First-principles data

- C15 Al2Ca [Fd-3m]: PBEsol unit cell volume (Z = 8) 502.3 Å³
- zinc-blende gallium nitride: PET-OMat-S+D3(BJ) (machine-learned potential) cell volume V 92.11 Å³, number of formula units Z 4
- Al2GaP3 [Cc]: HSE06 cell volume 491.5 Å³, number of atoms in the cell 24, volume per atom 20.48 Å³
- B1 lead selenide: PBE unit cell volume (Z = 4) 239.8 Å³, volume per atom 29.97 Å³
- Al2Se3 [Cc]: r2SCAN volume of the conventional unit cell (Z = 4) 507.4 Å³
- AgScC [P4/mmm]: r2SCAN conventional cell volume (Z = 25) 1097 Å³
- RbNaAu4P2 [I-4]: r2SCAN cell volume 479.0 Å³, number of atoms in the cell 16
- L12 Pt3Al: PBEsol unit cell volume (4 atoms) 58.13 Å³, volume per atom 14.53 Å³
- Co5Ir3 [Cmm2]: PBEsol unit cell volume 190.2 Å³, number of formula units Z 2, volume per atom 11.89 Å³
- Pd2Ni7 [P-62m]: PBEsol volume of the conventional unit cell (Z = 1) 104.7 Å³, volume per atom 11.63 Å³
- Si2GeC [P-4m2]: SevenNet-0 (machine-learned potential) (remark: doubtful: it relaxed to a cell whose proportions differ from the given one's by over 8%) unit cell volume 59.40 Å³, number of atoms in the cell 4
- GaSc2Y3N6 [Cm]: r2SCAN conventional cell volume (Z = 2) 309.1 Å³, volume per atom 12.88 Å³
- GeV2S7 [P-1]: r²SCAN+rVV10 unit-cell volume 480.8 Å³, number of formula units Z 2
- Cu4Pt5Pd [P2/m]: HSE06 unit cell volume 139.9 Å³, number of formula units Z 1
- PdZrGe2Si2 [C2]: r²SCAN+rVV10 unit cell volume 196.3 Å³, number of formula units Z 2
- CoTeCl [C2/m]: r²SCAN+rVV10 unit cell volume 257.0 Å³, number of formula units Z 4
- RuNb3Ta6 [P21/m]: r2SCAN unit cell volume 350.0 Å³, number of atoms in the cell 20, volume per atom 17.50 Å³
- ordered Al0.5In0.5Sc [Cmcm]: r²SCAN+rVV10+SOC cell volume 329.2 Å³, number of atoms in the cell 16
- Cd4LaSr3 [P4/mmm]: r2SCAN unit cell volume (8 atoms) 258.0 Å³
- Bi2Cs4O5 [Cm]: HSE06 conventional cell volume (22 atoms) 639.3 Å³
- Ag3SbO4 [P-43n]: MACE-MPA-0 (machine-learned potential) cell volume V (Z = 2) 256.1 Å³
- Zn3Pd4 [R-3]: r2SCAN conventional cell volume (hexagonal axes, 42 atoms) 593.5 Å³
- SbNO [Cc]: r2SCAN unit cell volume (Z = 4) 242.9 Å³
- Fe2LaC2 [Fmmm]: HSE06 volume of the unit cell 243.3 Å³, number of atoms in the cell 20
- Nb3CTe3 [P21/m]: r2SCAN volume of the conventional unit cell 296.9 Å³, number of atoms in the cell 14
- IrWZrHf [F-43m]: r²SCAN+SOC cell volume V (16 atoms) 284.9 Å³, volume per atom 17.81 Å³
- Er2CI2 [P-3m1]: r²SCAN+D4 unit cell volume 132.2 Å³, number of atoms in the cell 5, volume per atom 26.44 Å³
- AgLiO2 [Pmna]: MACE-MPA-0 (machine-learned potential) unit-cell volume (8 atoms) 98.28 Å³
- Pd3Ir2 [C2/m]: LDA cell volume V (Z = 2) 139.9 Å³, volume per atom 13.99 Å³
- RuW3 [Pm-3n]: revPBE cell volume V 127.3 Å³, number of formula units Z 2
- GdCs5O4 [Cmc21]: r2SCAN unit cell volume 1182 Å³, number of atoms in the cell 40
- Zn4CdS5 [R3m]: PBEsol volume of the unit cell (hexagonal axes) 608.9 Å³, number of formula units Z 3